Simulation summary

Within HSE06 with independent particles, zinc sulfide (ZnS) (space group P4_2/mnm) (wavelength: 193) is found to have an α at 193 nm based on the HSE06 electronic structure of 90.53 per μm, an independent-particle optical dielectric constant from the HSE06 band structure of 4.75 and an Abbe number ν_d calculated with HSE06 bands of 20.1. As measured, ZnS (phase not stated) has an electronic permittivity of 5.07 (square of refractive index, labelled sodium D line).